First-principles data

CoGeV6 in Pm-3 was studied in r2SCAN, where its plasma frequency equals 2.24 eV, its rms Fermi velocity equals 1.38 ×10⁵ m/s and its resistivity times mean free path equals 15.4 ×10⁻¹⁶ Ω m².

AuEu in Pnma was studied in r2SCAN+U, where its Curie temperature equals 98 K, its mean field temperature equals 114 K, its Curie Weiss temperature equals 114 K and its magnon bandwidth equals 12 meV.